Compound, Space group, System, Functional, Remark, Result, expt.
RhAuZn2, "P4/mmm, No. 123", -, r²SCAN, -, formation energy -0.4 eV/atom, -
ZnGeN2, R-3m, "-3.6% biaxial strain in the (0001) plane, other dimensions held", PBEsol, -, total energy per atom referenced to zero strain 48.91 meV/atom; ⟨σ∥⟩ (tension positive) -24.63 GPa, -
SnSi3C4, "P-43m, No. 215", -, r²SCAN, -, frequency of the lowest Γ-point optical mode (negative values denote imaginary frequencies) 228.0 cm-1; mean high-frequency relative permittivity 7.337; mean long-wavelength refractive index 2.709; ne − no 0.000, -
Ga2AlPAs2, P3m1, -0.5% biaxial strain in the (0001) plane, HSE06@PBE, -, calculated E_gap 1.6 eV, -
Pd5Au2Tl, "P4/mmm, No. 123", -, r²SCAN, -, density 14.33 g/cm^3; E_coh 3.84 eV/atom; density of states at the Fermi level 0.52 per eV per atom, -
GdRh3Si2, "Imma, No. 74", -, PBE, -, V/N 16 Å3/atom, -
CaPt2Si2, "I4/mmm, No. 139", "wavelength: 633, thickness: 10", PBEsol, -, lowest plasma energy Ep over electric-field directions 4.71 eV; power reflection coefficient at 633 nm 62 %; plasmonic FOM (−Re ε/Im ε) at 633 nm 0.67; L* 78; a* value 3; CIE b* 20, -
α-Cr, -, -, PBEsol, -, bulk modulus 284 GPa, bulk modulus 160.2 GPa
NaBaNiGa, "Cmcm, No. 63", -, r²SCAN, the magnetic order is undecided, "maximum local moment m_max 0.23 Bohr magnetons; magnetisation μ0M 0.02 T; Fermi-level spin polarization magnitude 2 %; lowest energy among non-FM spin configurations, referenced to FM 0.0 meV per magnetic atom", -
KCu2ZnH5, "I4/mcm, No. 140", -, r²SCAN, -, V/N 11 Å3/atom, -
CaBe2P2, "P-3m1, No. 164", -, HSE06, -, calculated smallest direct gap 2.18 eV, -
AgNiAl3, "P3m1, No. 156", -, PET-OMat-S (machine-learned potential), -, frequency of the lowest Γ-point optical mode (negative values denote imaginary frequencies) 127.0 cm-1, -